DFT results

Q: What does r2SCAN+SOC give for Cr1 Fe4 Ta5 (P4/mmm, no. 123)?
A: The μ_orb of Cr (spins ∥ a) is -0.029 Bohr magnetons.

Q: What does r2SCAN+SOC give for B1 Ba1 Fe1 (P4/nmm, no. 129)?
A: The μ_orb of Fe (spins ∥ a) is 0.037 Bohr magnetons.

Task: estimate the r2SCAN+SOC result for Ag1 Ni4 S8 (F-43m, no. 216).
Answer: μ_orb of Ni (spins ∥ a) 0.007 Bohr magnetons

Q: What does r2SCAN+SOC give for Co1 Fe7 (Pmmm, no. 47)?
A: The μ_orb of Co (spins ∥ a) is 0.064 Bohr magnetons and the cobalt orbital moment m_orb for S ∥ c is 0.062 Bohr magnetons.

Q: What does r2SCAN+SOC give for Ni8Pt (I4/mmm)?
A: The μ_orb of Pt (spins ∥ a) is 0.102 Bohr magnetons.

Q: What does r2SCAN+SOC give for Fe1 Mo1 Ni1 Rh1 (I-4m2, no. 119)?
A: The μ_orb of Ni (spins ∥ a) is 0.011 Bohr magnetons.

Task: estimate the r2SCAN+SOC result for K3NaCr2Cl9 (P-3m1).
Answer: orbital contribution to the Cr magnetic moment with spins oriented along [1 0.50 −0.55] -0.025 Bohr magnetons and orbital contribution to the Cr magnetic moment with spins oriented along [1 0.50 0.90] -0.018 Bohr magnetons

Task: estimate the r2SCAN+SOC result for ordered CrSn0.5Ge0.5O4 (C2/m, no. 12).
Answer: orbital contribution to the Cr magnetic moment with spins oriented along [0.80 0 1] -0.038 Bohr magnetons

Task: estimate the r2SCAN+SOC result for Cr1 Ir1 Rh2 (P4/mmm, no. 123).
Answer: chromium orbital moment m_orb for S ∥ c 0.045 Bohr magnetons

Q: What does r2SCAN+SOC give for Co2 Sc1 Zr2 (P4/mbm, no. 127)?
A: The cobalt orbital moment m_orb for S ∥ c is 0.051 Bohr magnetons and the μ_orb of Co (spins ∥ a) is 0.052 Bohr magnetons.

Q: What does r2SCAN+SOC give for C2 Ca1 Cu1 O6 (P-1, no. 2)?
A: The orbital contribution to the Cu magnetic moment with spins oriented along [1 −0.58 0.71] is 0.029 Bohr magnetons and the orbital contribution to the Cu magnetic moment with spins oriented along [−0.85 −0.07 1] is 0.031 Bohr magnetons.

Q: What does r2SCAN+SOC give for Fe3Pt (Fm-3m)?
A: The μ_orb of Pt (spins ∥ a) is 0.125 Bohr magnetons.